Computed values

LiLa2Te4 (space group #11) was studied in r2SCAN+rVV10, where its states at Fermi level with spin-orbit coupling equals 0.11 per eV per atom. Within DFT (r2SCAN), HfAu4Zn (space group #12) is found to have a states at Fermi level with spin-orbit coupling of 0.29 per eV per atom. TaNi4Au (space group #216) was studied in DFT (r2SCAN), where its states at Fermi level with spin-orbit coupling equals 0.66 per eV per atom. Within DFT (r2SCAN), LaCoSn2 (space group #63) is found to have a states at Fermi level with spin-orbit coupling of 0.41 per eV per atom. Sc3NbSn2C2 (space group #156) was studied in DFT (r2SCAN), where its states at Fermi level with spin-orbit coupling equals 0.58 per eV per atom. Within DFT (r2SCAN), HfZrAsP (space group #187) is found to have a states at Fermi level with spin-orbit coupling of 0.25 per eV per atom. Fr3TlAs (space group #63) was studied in r2SCAN+rVV10, where its states at Fermi level with spin-orbit coupling equals 0.54 per eV per atom. ReMnIr6 (space group #123) was studied in DFT (r2SCAN), where its states at Fermi level with spin-orbit coupling equals 0.63 per eV per atom. Within r2SCAN+rVV10, La2YSb2 (space group P4/mbm) is found to have a states at Fermi level with spin-orbit coupling of 0.73 per eV per atom. Within DFT (r2SCAN), U3Ga5 (space group #63) is found to have a states at Fermi level with spin-orbit coupling of 0.80 per eV per atom. Within DFT (r2SCAN), Sr2ZrPt4Sn3 (space group #115) is found to have a states at Fermi level with spin-orbit coupling of 0.52 per eV per atom. BiNiIn2O6 (space group #146) was studied in r2SCAN+U, where its states at Fermi level with spin-orbit coupling equals 0.16 per eV per atom.